First-principles data

r²SCAN gives monoclinic AuLa2Si2 (C2/m, no. 12) a number of electrons in occupied 3p states per Si atom of 3.0 and an occupied Si 3p band center relative to the Fermi level of -2.71 eV. r2SCAN+rVV10 and r2SCAN predicts that defect chalcopyrite In2Se4Zn has a stiffness coefficient c16 of 0.5 GPa. HSE predicts that rhombohedral Ag2F6Pt (R-3, no. 148) (remark: doubtful: it relaxed to a cell whose proportions differ from the given one's by over 8%) has a cell volume per atom of 16 Å³/atom. Meep, on r2SCAN+rVV10 predicts that LiSrSb2 (Pnma) has a wire-grid polarizer extinction ratio at 365 nm of 25.8 dB and a transmission of the wire grid at 365 nm of 66 %.